Calculated properties

compound & symmetry & functional & remark & result \\
\hline
discandium carbide & P$\bar{3}$m1 & SevenNet-0 (machine-learned potential) & - & unit cell volume 53.94 Å³; number of formula units Z 1; volume per atom 17.98 Å³ \\
Ag$_4$Sn & C2/m & PET-MAD-S 1.6 (machine-learned potential) & doubtful & unit cell volume (10 atoms) 186.9 Å³ \\
Cu2Ga2SeS3 & C2 & DFT (PBEsol) & - & unit cell volume 304.7 Å³; number of formula units Z 2 \\
indium monotelluride & P6$_3$/mmc & SevenNet-0+D3(BJ) (machine-learned potential) & - & unit cell volume (8 atoms) 284.7 Å³ \\
BaSrO$_4$ & Pmmm & DFT (r2SCAN) & - & unit cell volume (6 atoms) 101.4 Å³; volume per atom 16.90 Å³ \\
Ba$_2$OHI & C2/m & DFT (r2SCAN) & - & unit cell volume 575.3 Å³; number of formula units Z 4; volume per atom 28.77 Å³ \\
Ge$_2$TiZrO$_6$ & P4/mmm & DFT (r2SCAN) & - & unit cell volume (10 atoms) 126.7 Å³ \\
Pr$_3$ZrSb$_5$ & P6$_3$/mcm & DFT (r2SCAN) & - & unit cell volume (Z = 2) 507.6 Å³ \\